| compound | space group | method | photon energy at which absorption reaches 1 per μm [eV] | electronic permittivity by independent particles | spread of the onset of absorption between polarisations [eV] | absorption coefficient at 589 nm [per μm] | birefringence at 589 nm | calculated height of the onset of absorption above the band gap [eV] |
|---|---|---|---|---|---|---|---|---|
| wolframite-type ScTaO4 | P2/c | an independent-particle absorption spectrum (r2SCAN, shifted to HSE06's gap) | 5.90 | 4.34 | 0.11 | 0.00 | 0.088 | 0.06 |